DFT results

crystal & space group & case & functional & remark & result \\
\hline
Au4ZnSn & P2/m & - & DFT (r2SCAN) & - & calculated band gap with SOC 0.00 eV \\
RhTaO4 & I41md & at 300 K & DFT (r2SCAN) & - & third-order anharmonic force in classically sampled thermal configurations as a percent of the harmonic force 14; percent of heat-carrying phonon scattering due to four-phonon processes 5; coherences' conductivity κ$_C$ as a percentage of total lattice thermal conductivity 2 \\
Cu2PtGa & P21/m & - & DFT (r2SCAN) & - & number of 4p electrons per gallium atom in filled states 2.4; centroid of the occupied Ga 4p PDOS (E$_F$ = 0) -4.65 eV \\
LuPt & Pnma & - & DFT (r2SCAN) & - & wavelength at the reflectance minimum 540 nm; reflectance at the dip minimum 43 % \\
MgRh$_3$B & P6$_3$/mmc & - & DFT (r2SCAN) & - & V/N 13.2 Å3/atom \\
C$_7$H$_{16}$ClNO$_4$ & P2$_1$ & - & r2SCAN+rVV10 & - & conduction-band effective mass 1.70 mₑ \\
K$_3$Sr$_3$P$_2$Sb & P$\bar{6}$2m & - & mBEEF & doubtful & harmonic average of the effective mass of holes over crystal directions 1.177 mₑ \\
Fe2Pt8Au & C2/m & - & DFT (r2SCAN) & - & calculated band gap with SOC 0.00 eV \\
LaY$_2$Cu$_2$Al$_7$ & R$\bar{3}$m & - & DFT (r2SCAN) & - & d$_{NN}$(Cu–Al) 2.56 Å; minimum Al–Al interatomic distance 2.72 Å; d$_{NN}$(La–Cu) 3.19 Å; d$_{NN}$(Y–Al) 3.20 Å \\
YNi3B & Imma & - & DFT (r2SCAN) & - & energy width ΔE of the hyperbolic window 0.00 eV; average imaginary part of the interband relative permittivity (800–2500 nm) 48 \\
Ba$_3$LaHf$_2$O$_9$ & P$\bar{3}$m1 & - & DFT (r2SCAN) & - & total spin mag. moment incl. SO coupling 0.93 μB per formula unit \\
Ba5Ca & P4/mmm & - & DFT (r2SCAN) & - & current spin polarization 25 % \\